NbMo (Pm-3m) by DFT-PBEsol => mean linear thermal expansion coefficient at 300 K 5.529 10⁻⁶/K, mean Grüneisen parameter at 300 K 1.618, heat capacity at constant pressure at 300 K 47.56 J/(mol K), entropy at 298.15 K 58.32 J/(mol K)
RuRh4 (R-3m, No. 166) by DFT-r2SCAN => energy above hull 18 meV/atom, cohesive energy 5.60 eV/atom, states at Fermi level 1.16 per eV per atom, unenhanced Sommerfeld coefficient 13.75 mJ/(mol K²), density 12.45 g/cm³ [experiment: Rh0.8Ru0.2 (alloy, Fm-3m): Sommerfeld coefficient = 4.59 mJ/(mol K²) (low-temperature specific heat)]
Hf6MnSi2 (P-62m, No. 189) by DFT-r2SCAN => energy above hull 111 meV/atom, cohesive energy 6.08 eV/atom, states at Fermi level 0.57 per eV per atom, unenhanced Sommerfeld coefficient 12.06 mJ/(mol K²), density 11.52 g/cm³, formation energy with spin-orbit coupling -0.451 eV/atom
MgGa3 (Pm-3m, No. 221) by DFT-PBEsol => lowest optical phonon at the zone centre (negative if imaginary) 97.03 cm⁻¹, mean linear thermal expansion coefficient at 300 K 26.53 10⁻⁶/K, mean Grüneisen parameter at 300 K 2.047, heat capacity at constant pressure at 300 K 102.04 J/(mol K), entropy at 298.15 K 165.08 J/(mol K)
AuIBr3 (P1, No. 1) by r2SCAN+rVV10 => energy above hull 63 meV/atom, cohesive energy 2.02 eV/atom, states at Fermi level 0.09 per eV per atom, unenhanced Sommerfeld coefficient 1.00 mJ/(mol K²), density 5.74 g/cm³, formation energy with spin-orbit coupling -0.081 eV/atom
LaIr6B4 (P6/mmm) by r2SCAN, quasi-harmonic to first order, at constant pressure, with the electrons' part, if any => heat capacity at constant pressure at 300 K by r2SCAN 231 J/(mol K)
LaCuSe2 (P21/c, No. 14) by DFT-r2SCAN => vibrational entropy (50 K) 22.4 J/(mol K), vibrational entropy (100 K) 64.4 J/(mol K), vibrational entropy (200 K) 124.4 J/(mol K), vibrational entropy (298 K) 162.4 J/(mol K), vibrational entropy (600 K) 230.8 J/(mol K), vibrational entropy (1000 K) 281.6 J/(mol K)
spinel cadmium dichromium tetraoxide (CdCr2O4) (Fd-3m, No. 227) by r2SCAN+U => isochoric heat capacity (50 K) 14.7 J/(mol K), isochoric heat capacity (100 K) 42.7 J/(mol K), isochoric heat capacity (200 K) 97.3 J/(mol K), isochoric heat capacity (298 K) 128.8 J/(mol K), isochoric heat capacity (600 K) 161.0 J/(mol K), isochoric heat capacity (1000 K) 169.4 J/(mol K)
Sc5Co2Au (I4/mcm, No. 140) by DFT-r2SCAN => energy above hull 60 meV/atom, cohesive energy 4.48 eV/atom, states at Fermi level 0.63 per eV per atom, unenhanced Sommerfeld coefficient 11.76 mJ/(mol K²), density 5.93 g/cm³, formation energy with spin-orbit coupling -0.374 eV/atom
Ta2Co3Ga (P63/mmc, No. 194) by DFT-r2SCAN => energy above hull 103 meV/atom, cohesive energy 5.70 eV/atom, states at Fermi level 0.71 per eV per atom, unenhanced Sommerfeld coefficient 10.08 mJ/(mol K²), density 12.4 g/cm³, formation energy with spin-orbit coupling -0.214 eV/atom
Ni2Pt5Ge (Pbam, No. 55) by DFT-r2SCAN => energy above hull 34 meV/atom, cohesive energy 5.40 eV/atom, states at Fermi level 0.42 per eV per atom, unenhanced Sommerfeld coefficient 7.84 mJ/(mol K²), density 17.03 g/cm³, formation energy with spin-orbit coupling -0.184 eV/atom
Ca3Pt2In2 (Pbcm, No. 57) by DFT-r2SCAN => energy above hull 2 meV/atom, cohesive energy 4.07 eV/atom, states at Fermi level 0.33 per eV per atom, unenhanced Sommerfeld coefficient 5.53 mJ/(mol K²), density 7.11 g/cm³, formation energy with spin-orbit coupling -0.851 eV/atom